formula & space group & case & functional & remark & result & measured \\
\hline
La2Mg4PdAu & Amm2 & - & r²SCAN & - & nearest-neighbour bond length d(Mg–Pd) 2.81 Å; nearest-neighbour bond length d(Mg–Au) 2.83 Å; nearest-neighbour bond length d(La–Pd) 2.94 Å; nearest-neighbour bond length d(La–Au) 3.04 Å & - \\
O3-NaTiO2 & R-3m & - & r2SCAN+U & - & net magnetic moment μ 0.00 Bohr magnetons per atom & - \\
Ni6Pt5 & P1 & - & r²SCAN & - & elastic stiffness constant C24 7.5 GPa; elastic stiffness constant C25 -14.4 GPa; elastic stiffness constant C26 22.5 GPa; elastic stiffness constant C34 9.4 GPa; elastic stiffness constant C35 28.9 GPa; elastic stiffness constant C36 -11.7 GPa & - \\
AgCuAl2Te4 & I-42m & - & PBEsol & - & formation enthalpy -0.28 eV/atom & - \\
Ti10Ga3As3 & P-62m & - & r²SCAN & - & As 4s orbital occupancy per atom 1.5; occupied As 4s band center relative to the Fermi level -12.23 eV; As 4p orbital occupancy per atom 3.8; occupied As 4p band center relative to the Fermi level -4.29 eV & - \\
Ti2Si & P31m & - & r2SCAN-L & - & electronic density of states near the Fermi level (within about 0.4 eV) 0.699 states/eV per atom & - \\
Co2Al5 & P63/mmc & - & r²SCAN & - & formation enthalpy -0.41 eV/atom & formation enthalpy = -70 kcal/mol (298 K) \\
AgZn2WO6 & P21/c & - & r2SCAN shifted to the HSE06 gap & - & long-wavelength limit of the optical refractive index n∞ 2.74; electronic dielectric constant 7.52; refractive index n (λ = 589 nm) 2.49; long-wavelength Δn 0.668; birefringence at a wavelength of 589 nm 0.975; lowest photon energy with direct absorption coefficient α_dir ≥ 1 μm⁻¹ 1.73 eV & - \\
two-layer pseudowollastonite (CaSiO3) & C2/c & interstitial Si & r2SCAN with HSE06 band edges & further charges may be stable & ε(4+/2+) − Ev 3.07 eV; Ec − ε(4+/2+) 3.47 eV; ε(2+/0) − Ev 4.63 eV; Ec − ε(2+/0) 1.91 eV & - \\
K2PbP4O12 & I-4 & n-type carriers & r2SCAN + spin-orbit coupling & - & 900 K Seebeck coefficient when doped to 1e+18 carriers per cubic centimeter -720 μV K⁻¹; 900 K Seebeck coefficient when doped to 1e+19 carriers per cubic centimeter -522 μV K⁻¹; 900 K Seebeck coefficient when doped to 1e+20 carriers per cubic centimeter -324 μV K⁻¹; 900 K Seebeck coefficient when doped to 1e+21 carriers per cubic centimeter -128 μV K⁻¹ & - \\
fluorite-type PtIn2(111)/rhombohedral Ni3S2(01-12) interface, fit 2 & - & - & r2SCAN+rVV10 & - & smallest cross-interface atomic separation 2.52 Å; contact potential difference Φ(PtIn2) − Φ(Ni3S2) -0.467 eV & - \\
Bi2GeO5 & Cmc21 & - & r²SCAN & - & high-frequency dielectric constant ε∞ (r2SCAN) 4.83 & - \\
Zr2GeAs3 & P-4m2 & - & anisotropic Eliashberg theory in r2SCAN & - & superconducting transition temperature from anisotropic Eliashberg theory with the r2SCAN functional 1.2 K & - \\
Ra2LaSbO6 & R-3 & -1.5% axial strain in the [11-20] direction & DD-r2SCANH & - & computed Eg (direct) 6.841 eV & - \\
V11Ir & Immm & - & r2SCAN+rVV10 & - & cell volume per atom 13.1 Å³ per atom & - \\
Sr2MnTiO5 & Ima2 & - & r2SCAN+U & - & shear modulus of elasticity 60 GPa; Young's modulus E 155 GPa & - \\
C7H5BrO2 & C2/c & - & r2SCAN+rVV10 & - & formation energy relative to the convex hull 227 meV per atom; cohesive energy per atom 5.12 eV/atom; crystal density 2.09 g/cm^3 & - \\
Sr4MgRe2O12 & R-3m & n-type carriers & HSE06 + spin-orbit coupling & - & 300 K Seebeck coefficient when doped to 1e+18 carriers per cubic centimeter -710 μV K⁻¹; 300 K Seebeck coefficient when doped to 1e+19 carriers per cubic centimeter -511 μV K⁻¹; 300 K Seebeck coefficient when doped to 1e+20 carriers per cubic centimeter -314 μV K⁻¹; 300 K Seebeck coefficient when doped to 1e+21 carriers per cubic centimeter -129 μV K⁻¹ & - \\
a-Si0.85B0.15O1.757N0.112 & - & - & r2SCAN with HSE06's shift & a learned potential made the glass & computed Tauc optical gap 7.227 eV; n(633 nm) 1.489 & - \\
MgAl2Se4 & I422 & - & PBEsol & - & effective mass of electrons 0.12 m_0 & - \\
HfPd6Ag & P4/mmm & Mg incorporated on the Ag sublattice (Mg_Ag), 1 in every 4 substituted & r²SCAN & - & unit cell dimension a 3.970 Å; lattice parameter c 7.943 Å; average distance from the dopant site to its 12 nearest neighbors 2.811 Å; volume change per atom -0.183 % & - \\
W4N3 & Cmmm & - & PET-MAD-S 1.6 (machine-learned potential) & - & bulk modulus 327 GPa & - \\
Hg3Mn3Se2Te4 & P3m1 & - & HSE06 & - & computed VBM–CBM gap 0.00 eV & - \\
CeMgSn & Pnma & Mössbauer signal from 119Sn nuclei & r²SCAN & - & isomeric shift of Sn referred to CaSnO3 or SnO2 1.80 mm/s; QS(Sn) -0.98 mm/s; electric field gradient Vzz at Sn 11.8 ×10²¹ V/m²; η of the EFG at Sn 0.15 & - \\